Simulation summary

Task: estimate the r2SCAN result for orthorhombic AgIr₃O₈ (Immm).
Answer: volume of the conventional unit cell 265.7 Å³, number of atoms in the cell 24 and volume per atom 11.07 Å³

Task: estimate the r2SCAN result for monoclinic Fe₄Co (C2/m).
Answer: volume of the conventional unit cell (10 atoms) 115.2 Å³

Q: What does PBE give for rock-salt RbBr?
A: The volume of the conventional unit cell (8 atoms) is 345.7 Å³.

Q: What does r2SCAN+D3(BJ) give for Ir2AuZn3 (P2/m)?
A: The volume of the conventional unit cell is 83.11 Å³, the number of formula units Z is 1 and the volume per atom is 13.85 Å³.

Q: What does r2SCAN give for tetragonal Ni₅GeSe₂ (I4/mmm)?
A: The volume of the conventional unit cell is 237.6 Å³ and the number of atoms in the cell is 16.

Q: What does PBE+D3(BJ) give for MoReSSe3 (P3m1)?
A: The volume of the conventional unit cell (Z = 1) is 113.5 Å³.

Task: estimate the r2SCAN result for RhCu8 (I4/mmm).
Answer: volume of the conventional unit cell (Z = 2) 211.5 Å³ and volume per atom 11.75 Å³

Task: estimate the r2SCAN result for Cu2GeS3 (Imm2).
Answer: volume of the conventional unit cell (Z = 2) 219.6 Å³

Q: What does r2SCAN give for NiTa2O6 (P-421m)?
A: The volume of the conventional unit cell is 204.8 Å³, the number of atoms in the cell is 18 and the volume per atom is 11.38 Å³.

Q: What does PBEsol give for cubic PbZrO₃?
A: The volume of the conventional unit cell is 70.64 Å³ and the number of atoms in the cell is 5.

Q: What does r2SCAN give for orthorhombic Sc₂Cu (Pnma)?
A: The volume of the conventional unit cell is 234.7 Å³, the number of formula units Z is 4 and the volume per atom is 19.56 Å³.

Q: What does BEEF-vdW give for tetragonal Fe₆GaIn (P4/mmm)?
A: The volume of the conventional unit cell is 105.3 Å³ and the number of formula units Z is 1.